Simulation summary

formula  symmetry  method  density of states within about 0.4 eV of the Fermi level [states/eV per atom]
intermetallic Mn$_{14}$RuCo  P4/mmm, #123  vdW-DF2  1.471
intermetallic Ti$_{3}$In  Pm$\bar{3}$m, #221  hybrid DFT (HSE06)  0.859